DFT results

Sc4CPS2 (space group P2/m) | r²SCAN | stiffness coefficient c46: 14.3 GPa
(10-10) Co3SiTi2 surface (space group P6_3/mmc), 12.4 Å slab | PBEsol | E_surf: 2.95 J/m^2
BiSb3SeTe5, two-dimensional (2D) nanosheet, uniaxial strain εyy = +1%, y in-plane and ⊥ shortest lattice vector | r²SCAN | energy difference ΔE with respect to the unstrained lattice: 0.525 meV/atom | in-plane uniaxial stress (+ tensile, − compressive): 0.538 N/m
FK5O16Pr4Si4 (space group I-4) | r²SCAN | mean atoms-in-molecules (AIM) charge on K: 0.84 e | mean atoms-in-molecules (AIM) charge on Pr: 2.29 e | mean atoms-in-molecules (AIM) charge on Si: 3.29 e | mean atoms-in-molecules (AIM) charge on O: -1.60 e | mean atoms-in-molecules (AIM) charge on F: -0.86 e
CaP2Rh3 (space group C2/m) | r²SCAN | colour parameter L*: 78 | CIE a*: 1 | CIELAB b*: 2 | CIE 1976 a,b chroma: 2
I-Cu2MoS4 (space group I-42m) | r2SCAN+rVV10 shifted to the HSE06 gap | long-wavelength limit of the optical refractive index n∞: 2.79 | high-frequency dielectric constant: 7.79 | optical constant n at 589 nm: 3.27 | static electronic birefringence: 0.311 | double refraction for 589 nm light: 0.462 | threshold energy for direct absorption of 1 per micrometer: 2.28 eV
Cl2CsF2Sc (space group P4/mmm) | r2SCAN+rVV10 | hole effective mass in the ab plane: 2.6 mₑ | hole eff. mass (c direction): 3.3 mₑ
(101) MgSe3Zn2 surface (space group Cc), MgSe3Zn2 termination above MgSe3Zn2, from the bulk band edges | r²SCAN | valence band maximum below the vacuum level: 6.08 eV
(001) Li2O surface (space group P4_2/mnm), 13.8 Å slab | HSE06 | computed bandgap energy: 4.48 eV; vs measured: bulk Li2O (Fm-3m): band gap = 8.0 eV (single crystal)
ScNbO4 (space group C2/m) | PBEsol (remark: without LO-TO splitting) | maximum zone-center phonon frequency (no LO-TO splitting): 854 cm^-1
Cr3GaN (space group P21/m) | r²SCAN | abs(CQ) for N: 0.161 MHz | max. NQR freq. (N): 0.148 MHz
CGd2I2 (space group P-3m1) | r2SCAN+rVV10 | density of states effective mass for electrons: 1.6 mₑ | conduction band effective density of states Nc at 300 K: 5.2e+19 cm⁻³ | ΔE to next CB (same spin): 0.00 eV | hole effective mass mh*: 0.99 mₑ | valence-band density-of-states effective mass: 1.5 mₑ | NV (300 K): 4.8e+19 cm⁻³